CdTe (cadmium telluride); AMSET without the carriers' screening of phonons (r2SCAN's bands fitted to HSE06's, with spin-orbit coupling); fraction of electron scattering due to polar phonons in the pure crystal at 600 K 96 %; best-to-worst-axis S²σ ratio at 600 K from AMSET, at the electron concentration that maximizes the best-axis S²σ 1.0; AMSET power factor at 600 K and optimal electron doping along the most favourable axis 4.4 μW/(cm K²); AMSET n-type conductivity at 600 K for n = 10¹⁹ cm⁻³ 271 S/cm; AMSET-calculated mobility at 600 K for an electron concentration of 10¹⁹ cm⁻³ 169 cm²/Vs